| compound | symmetry | method | result |
|---|---|---|---|
| CsAuPuS3 | Cmcm | r2SCAN+rVV10 | calculated E_gap 0.25 eV |
| Na6Be8O11 | P-1 | r2SCAN | formation energy from the elements -2.43 eV atom⁻¹ |